Computed values

Al2 Mg1 [P6₃/mmc]
functional: r²SCAN
L* value: 94
CIELAB a* (+ red, − green): 0.00
b* coordinate in CIELAB colour space: 0.00
chroma in the CIE L*a*b* colour space: 0.00

Ag3 Hf1 Sc4 [P4/mmm]
functional: r²SCAN
L* value: 72
CIELAB a* (+ red, − green): 7
b* coordinate in CIELAB colour space: 2
chroma in the CIE L*a*b* colour space: 8